DFT results

| crystal | symmetry | case | functional | result |
|---|---|---|---|---|
| SiGe | #44 | - | r2SCAN meta-GGA | longest Si bond length in the first coordination shell 2.425 Å |
| GeSi5C2 | #38 | - | r2SCAN meta-GGA | longest Si bond length in the first coordination shell 2.293 Å |
| SiSn | #51 | under 2 GPa pressure | r2SCAN meta-GGA | longest Si bond length in the first coordination shell 2.575 Å; ΔV/V -2.921 % |